Calculated properties

When Ga4BiSb3 in P-43m is calculated with PBEsol, the volume of the conventional unit cell (Z = 1) is 234.2 Å³.
When TiSnTe2 in R-3m is calculated with r²SCAN+rVV10, the cell volume V (hexagonal axes, 12 atoms) is 342.6 Å³ and the volume per atom is 28.55 Å³.
We ran MACE-MPA-0 (machine-learned potential) on Co3Ga2 in P4/mmm and found that its volume of the conventional unit cell is 118.3 Å³ and its number of atoms in the cell is 10.
When BaZnPH in P3m1 is calculated with PBEsol, the conventional cell volume (4 atoms) is 74.66 Å³.
When Cd₃Se₂Te in P-3m1 is calculated with r2SCAN, the unit cell volume (Z = 1) is 148.2 Å³.
We ran PBE on In₂Ga₂SeTe₃ in Fmm2 and found that its volume of the unit cell is 970.1 Å³ and its number of formula units Z is 4.
We ran PBEsol on rocksalt SnAs and found that its cell volume is 191.7 Å³ and its number of atoms in the cell is 8.
When In₂GaAs₃ in I-4m2 is calculated with LDA, the unit cell volume (Z = 2) is 307.5 Å³.
We ran PBEsol on Ca₃CuCd₅ in P-3m1 and found that its cell volume (18 atoms) is 412.7 Å³ and its volume per atom is 22.93 Å³.
When CsKGeTeS₂ in C2/m is calculated with r²SCAN+rVV10, the unit cell volume (24 atoms) is 810.2 Å³.
When HfIr in I-43m is calculated with r2SCAN, the cell volume (Z = 8) is 281.3 Å³.
We ran optB88-vdW on K2WO4 in C2/m and found that its unit cell volume is 509.0 Å³ and its number of formula units Z is 4.
We ran r²SCAN+SOC on Ti₃VGa₂N₂ in P3m1 and found that its unit cell volume is 100.3 Å³ and its number of atoms in the cell is 8.
When BaLa₂FeO₅ in I4/mcm is calculated with PBE, the volume of the conventional unit cell is 562.0 Å³ and the number of atoms in the cell is 36.
We ran PBEsol on La₂NiZnO₆ in R-3 and found that its unit-cell volume (hexagonal axes) is 340.7 Å³, its number of formula units Z is 3 and its volume per atom is 11.36 Å³.
When MoSi2-type Au₂Al is calculated with r2SCAN, the unit cell volume is 98.28 Å³ and the number of atoms in the cell is 6.